Within r2SCAN meta-GGA, the point defect Sc_Rh in rhombohedral PdRhSe₃ (R3̄) (1 out of 6) is found to have a substitutional energy of -2.7 eV.
The point defect Cd_In in cubic La₆In₂C (Fm3̄m) (1 out of 8) was studied in r2SCAN+rVV10, where its substitutional energy equals 1.0 eV.
The point defect Sn_Si in CrB-type ZrSi (1 out of 12) was studied in r2SCAN meta-GGA, where its substitutional energy equals 1.6 eV.
The point defect Ir_Si in B20 NiSi (1 out of 16) was studied in DFT (PBEsol), where its substitutional energy equals -1.1 eV.
Al substituting for Ta (site 1 of 2) in 6R-TaSe2 (R3m) (1 in 8) was studied in rVV10, where its substitutional energy equals 0.5 eV.
Within r2SCAN meta-GGA, a vanadium atom occupying a Sn lattice site in wurtzite-stannite Ag₂HgSnSe₄ (1 out of 4) is found to have a substitutional energy of -0.7 eV.
Within DFT (PBEsol), the point defect Y_Pt in hexagonal PtSn (1 out of 16) (remark: doubtful) is found to have a substitutional energy of 1.3 eV.
The point defect In_Ge in orthorhombic Sc₄GeTe₃ (Cmmm) (1 out of 4) was studied in r2SCAN meta-GGA, where its substitutional energy equals 1.6 eV.
Within HSE06 hybrid DFT, the point defect P_O (site 3 of 7) in monoclinic La₂Zr₂GeO₉ (C2/m) (1 out of 18) is found to have a substitutional energy of 5.5 eV.
La substituting for Ca in Ca2MgCu4Si3 (C222) (1 in 6) was studied in HSE06 hybrid DFT, where its substitutional energy equals -1.0 eV.
Within DFT (PBEsol), the point defect Sb_Se (site 2 of 2) in trigonal Hg₄S₃Se (P3m1) (1 out of 6) is found to have a substitutional energy of 1.3 eV.
Within DFT-LDA, Nb substituting for Y in A-type Y2O3 (P-3m1) (1 in 18) (remark: doubtful: it includes the strain energy of another functional's geometry) is found to have a substitutional energy of 5.1 eV.
The point defect In_Sn (site 3 of 3) in monoclinic BaSn₃S₄ (Pm) (1 out of 12) was studied in SOGGA (remark: doubtful: it includes the strain energy of another functional's geometry), where its substitutional energy equals 0.5 eV.
The point defect Mg_Ru (site 1 of 3) in high-temperature Ru₂Ge₃ (1 out of 16) was studied in DFT (PBEsol), where its substitutional energy equals 2.8 eV.
Ba substituting for Rb in Rb2NiF5 (P4/mmm) (1 in 8) was studied in r2SCAN meta-GGA (remark: doubtful), where its substitutional energy equals -4.1 eV.
Zn substituting for Ga in RuPdGaAl (Pmmm) (1 in 8) was studied in MACE-MPA-0 (machine-learned potential), where its substitutional energy equals 0.3 eV.